DFT results

Q: What does r2SCAN-L give for Au1 Ca2 P2 Pt1 (space group Amm2)?
A: The unit-cell volume (Z = 2) is 245.8 Å³.